DFT results

Co1 Fe4 Rh1 Si2 in #115 by r2SCAN + spin-orbit coupling => spin magnetization 1.33 T
C1 N4 Ta4 in #87 by r²SCAN => modulus of rigidity (G) 164 GPa, Young's modulus 413 GPa
Br2 I1 Ti1 in #63 by HSE06+D3(BJ) (remark: doubtful: the cell's symmetry or starting geometry may have kept it from a lower structure) => calculated E_gap 0.00 eV
Ca5LaAu6 in Cmmm by r²SCAN => second-order elastic constant C44 25.6 GPa, second-order elastic constant C55 23.4 GPa, second-order elastic constant C66 21.2 GPa